Task: estimate the r²SCAN result for PdAu$_2$O$_4$ (P4/ncc).
Answer: convex hull distance ΔE$_{hull}$ 0.0 meV per atom, cohesive energy E$_c$ 3.49 eV/atom, total density of states (TDOS) at E$_F$ 0.10 per eV per atom, bare electronic specific heat coefficient γ 1.61 mJ/(mol K²), mass density 10.43 g/cc and formation energy with SOC -0.326 eV/atom

Q: What does r²SCAN give for HfAgAu$_4$ (C2/m)?
A: The convex hull distance ΔE$_{hull}$ is 51 meV per atom, the cohesive energy E$_c$ is 4.14 eV/atom, the total density of states (TDOS) at E$_F$ is 0.48 per eV per atom, the bare electronic specific heat coefficient γ is 6.72 mJ/(mol K²), the mass density is 16.5 g/cc and the formation energy with SOC is -0.329 eV/atom.